Computed values

formula, space group, functional, remark, result
CoAl2, Fd-3m, r2SCAN meta-GGA, -, volume of the conventional unit cell (Z = 32) 1252 Å³
NaSmUO5, P21/c, r2SCAN meta-GGA, -, unit cell volume 486.7 Å³; number of atoms in the cell 32
NbCo2B, Cmcm, r2SCAN meta-GGA, -, conventional cell volume 174.7 Å³; number of atoms in the cell 16
NbNS, Immm, HSE06 hybrid DFT, -, cell volume V 170.8 Å³; number of formula units Z 4
Cl2·H2O, P21, r2SCAN+D4, -, unit cell volume 166.9 Å³; number of formula units Z 2
CuCoRhF6, P312, r2SCAN meta-GGA, "doubtful: the run may have ended in a false, metastable or unconverged electronic or spin state", unit cell volume (9 atoms) 106.2 Å³
RuTiSi4, R-3m, PET-OMat-S (machine-learned potential), -, volume of the unit cell (hexagonal axes) 280.9 Å³; number of formula units Z 3
AgVS2, P63/mmc, r2SCAN+rVV10, -, unit-cell volume (Z = 2) 137.3 Å³; volume per atom 17.16 Å³
MoCrS4, P-6m2, DFT-LDA, -, conventional cell volume 96.11 Å³; number of formula units Z 1
Ba4Pd5Rh3Cd4, Cm, PET-OMat-S (machine-learned potential), -, cell volume 846.7 Å³; number of formula units Z 2
tetragonal USi2, -, r2SCAN meta-GGA, -, volume of the unit cell (Z = 4) 224.5 Å³
Ta4Nb5, P-3m1, r2SCAN meta-GGA, -, cell volume 162.0 Å³; number of atoms in the cell 9